First-principles data

## SrGe₂P₂ (space group R3̄m), atomically thin sheet, number of layers: 1
HISS results
calculated band gap: 1.46 eV

## Rb₂MgClBr₃ (space group Immm)
HSE06 results
remark: doubtful
hole mass (harmonic mean over directions): 2.231 m_e

## Rb2K2HgP2 (space group R-3m), Ag substituting for Hg, 1 in 4
PBEsol results
calculated widest gap near the Fermi level: 0.723 eV
calculated gap between filled and empty levels: 0.000 eV

## YHf₃N₄ (space group R3̄m)
r²SCAN results
net magnetic moment: 0.00 μB/atom